Computed values

1. zincblende Si<sub>0.5</sub>Ge<sub>0.5</sub>, As<sub>Si</sub>–B<sub>Ge</sub> center, ordered arrangement of the alloy atoms: HSE06 complex binding energy (Fermi energy at the valence band edge, positive means attraction) 0.27 eV, complex binding energy (Fermi energy at mid-gap, positive means attraction) 0.27 eV, complex binding energy (Fermi energy at the conduction band edge, positive means attraction) 0.27 eV, complex binding energy (neutral defects, positive means attraction) 1.37 eV
2. monoclinic ZrO<sub>2</sub> (P2<sub>1</sub>/c), Sc<sub>Zr</sub>–v<sub>O</sub> center: PBE0 complex binding energy ((Sc<sub>Zr</sub>–v<sub>O</sub>)<sup>+2</sup> formed from Sc<sub>Zr</sub><sup>0</sup> + v<sub>O</sub><sup>+2</sup>, positive means attraction) 0.54 eV, complex binding energy ((Sc<sub>Zr</sub>–v<sub>O</sub>)<sup>+1</sup> formed from Sc<sub>Zr</sub><sup>-1</sup> + v<sub>O</sub><sup>+2</sup>, positive means attraction) 0.79 eV, complex binding energy ((Sc<sub>Zr</sub>–v<sub>O</sub>)<sup>0</sup> formed from Sc<sub>Zr</sub><sup>-1</sup> + v<sub>O</sub><sup>+1</sup>, positive means attraction) 0.44 eV, complex binding energy ((Sc<sub>Zr</sub>–v<sub>O</sub>)<sup>-1</sup> formed from Sc<sub>Zr</sub><sup>-1</sup> + v<sub>O</sub><sup>0</sup>, positive means attraction) 0.00 eV
3. β-Ga2O3 (C2/m), Hf on Ga's site next to In on Ga's site: HSE06 complex binding energy (Fermi level at the host's own trapped hole's level, positive means attraction) 0.00 eV, complex binding energy (Fermi energy at mid-gap, positive means attraction) 0.00 eV, complex binding energy (Fermi energy at the conduction band edge, positive means attraction) 0.00 eV, complex binding energy (neutral defects, positive means attraction) 0.00 eV
4. hexagonal BN, Mg<sub>B</sub>–v<sub>B</sub> center: PBE0 (remark: Mg_B–v_B(-1) has rearranged away from the named sites; Mg_B–v_B can rearrange into a lower defect; v_B can rearrange into a lower defect) complex binding energy ((Mg<sub>B</sub>–v<sub>B</sub>)<sup>-1</sup> formed from Mg<sub>B</sub><sup>0</sup> + v<sub>B</sub><sup>-1</sup>, positive means attraction) 2.95 eV
5. 4H-SiC (P63mc), S on C's site next to interstitial N: HSE06 (remark: N_i can rearrange into a lower defect) complex binding energy ((S<sub>C</sub>–N<sub>i</sub>)<sup>+1</sup> formed from S<sub>C</sub><sup>+2</sup> + N<sub>i</sub><sup>-1</sup>, positive means attraction) 1.16 eV, complex binding energy ((S<sub>C</sub>–N<sub>i</sub>)<sup>-1</sup> formed from S<sub>C</sub><sup>0</sup> + N<sub>i</sub><sup>-1</sup>, positive means attraction) 0.80 eV
6. wurtzite AlN (P63mc), Ge on Al's site next to Zr on Al's site: PBE0 (remark: the host may rearrange around Ge_Al–Zr_Al(-2)) complex binding energy ((Ge<sub>Al</sub>–Zr<sub>Al</sub>)<sup>-2</sup> formed from Ge<sub>Al</sub><sup>-1</sup> + Zr<sub>Al</sub><sup>-1</sup>, positive means attraction) 1.28 eV
7. HfO2 (Pca21), Ta on Hf's site next to interstitial H: HSE06 (remark: some electrons of Ta_Hf–H_i(-6) may be the host's own; Ta_Hf–H_i(-6) may not be converged; some electrons of Ta_Hf(-5) may be the host's own; Ta_Hf(-5) may not be converged) complex binding energy (Fermi energy at the conduction band edge, positive means attraction) 0.08 eV
8. B4 ZnO, Sn<sub>Zn</sub>–H<sub>i</sub> center: HSE06 (remark: Sn_Zn–H_i(+3) is lower with its parts further apart) complex binding energy (Fermi energy at the valence band edge, positive means attraction) -1.01 eV, complex binding energy (Fermi energy at mid-gap, positive means attraction) -1.01 eV
9. c-In<sub>2</sub>O<sub>3</sub>, C<sub>O</sub>–Ga<sub>In</sub> center: r²SCAN (remark: the host may rearrange around C_O(+4)) complex binding energy ((C<sub>O</sub>–Ga<sub>In</sub>)<sup>+4</sup> formed from C<sub>O</sub><sup>+4</sup> + Ga<sub>In</sub><sup>0</sup>, positive means attraction) 1.02 eV
10. hafnon (HfSiO<sub>4</sub>), Y<sub>Hf</sub>–v<sub>O</sub> center: HSE06 complex binding energy ((Y<sub>Hf</sub>–v<sub>O</sub>)<sup>+1</sup> formed from Y<sub>Hf</sub><sup>-1</sup> + v<sub>O</sub><sup>+2</sup>, positive means attraction) 0.98 eV, complex binding energy ((Y<sub>Hf</sub>–v<sub>O</sub>)<sup>-1</sup> formed from Y<sub>Hf</sub><sup>-1</sup> + v<sub>O</sub><sup>0</sup>, positive means attraction) 0.34 eV, complex binding energy ((Y<sub>Hf</sub>–v<sub>O</sub>)<sup>-2</sup> formed from Y<sub>Hf</sub><sup>-1</sup> + v<sub>O</sub><sup>-1</sup>, positive means attraction) -0.18 eV, complex binding energy ((Y<sub>Hf</sub>–v<sub>O</sub>)<sup>-3</sup> formed from Y<sub>Hf</sub><sup>-1</sup> + v<sub>O</sub><sup>-2</sup>, positive means attraction) -0.98 eV
11. hexagonal GaN, As<sub>N</sub>–Ga<sub>i</sub> center: r²SCAN complex binding energy ((As<sub>N</sub>–Ga<sub>i</sub>)<sup>+3</sup> formed from As<sub>N</sub><sup>0</sup> + Ga<sub>i</sub><sup>+3</sup>, positive means attraction) 0.70 eV, complex binding energy ((As<sub>N</sub>–Ga<sub>i</sub>)<sup>+1</sup> formed from As<sub>N</sub><sup>0</sup> + Ga<sub>i</sub><sup>+1</sup>, positive means attraction) 0.75 eV
12. rutile GeO2 (P42/mnm), Al on Ge's site next to Al on Ge's site: PBE0 complex binding energy ((Al<sub>Ge</sub>–Al<sub>Ge</sub>)<sup>0</sup> formed from Al<sub>Ge</sub><sup>0</sup> + Al<sub>Ge</sub><sup>0</sup>, positive means attraction) 0.26 eV, complex binding energy ((Al<sub>Ge</sub>–Al<sub>Ge</sub>)<sup>-1</sup> formed from Al<sub>Ge</sub><sup>-1</sup> + Al<sub>Ge</sub><sup>0</sup>, positive means attraction) 0.25 eV, complex binding energy ((Al<sub>Ge</sub>–Al<sub>Ge</sub>)<sup>-2</sup> formed from Al<sub>Ge</sub><sup>-1</sup> + Al<sub>Ge</sub><sup>-1</sup>, positive means attraction) -0.37 eV
13. quartz (SiO<sub>2</sub>) (P3<sub>2</sub>21), Ga<sub>Si</sub>–Ga<sub>Si</sub> center: HSE06 complex binding energy ((Ga<sub>Si</sub>–Ga<sub>Si</sub>)<sup>0</sup> formed from Ga<sub>Si</sub><sup>0</sup> + Ga<sub>Si</sub><sup>0</sup>, positive means attraction) 0.84 eV, complex binding energy ((Ga<sub>Si</sub>–Ga<sub>Si</sub>)<sup>-1</sup> formed from Ga<sub>Si</sub><sup>-1</sup> + Ga<sub>Si</sub><sup>0</sup>, positive means attraction) 0.78 eV, complex binding energy ((Ga<sub>Si</sub>–Ga<sub>Si</sub>)<sup>-2</sup> formed from Ga<sub>Si</sub><sup>-1</sup> + Ga<sub>Si</sub><sup>-1</sup>, positive means attraction) -1.22 eV
14. diamond cubic Si, Au<sub>Si</sub>–C<sub>i</sub> center: r²SCAN (remark: Au_Si–C_i can rearrange into a lower defect) complex binding energy ((Au<sub>Si</sub>–C<sub>i</sub>)<sup>0</sup> formed from Au<sub>Si</sub><sup>0</sup> + C<sub>i</sub><sup>0</sup>, positive means attraction) 1.43 eV, complex binding energy ((Au<sub>Si</sub>–C<sub>i</sub>)<sup>-2</sup> formed from Au<sub>Si</sub><sup>-1</sup> + C<sub>i</sub><sup>-1</sup>, positive means attraction) 1.41 eV
15. 2H-WSe<sub>2</sub> (P6<sub>3</sub>/mmc), v<sub>W</sub>–v<sub>W</sub> center: r²SCAN (remark: v_W–v_W(-3) may not be converged) complex binding energy ((v<sub>W</sub>–v<sub>W</sub>)<sup>-3</sup> formed from v<sub>W</sub><sup>-2</sup> + v<sub>W</sub><sup>-1</sup>, positive means attraction) 1.32 eV
16. alpha-Al<sub>2</sub>O<sub>3</sub> (R-3c), La<sub>Al</sub>–Cu<sub>i</sub> center: HSE06 (remark: La_Al–Cu_i(+4) may not be converged) complex binding energy ((La<sub>Al</sub>–Cu<sub>i</sub>)<sup>+4</sup> formed from La<sub>Al</sub><sup>+1</sup> + Cu<sub>i</sub><sup>+3</sup>, positive means attraction) -0.37 eV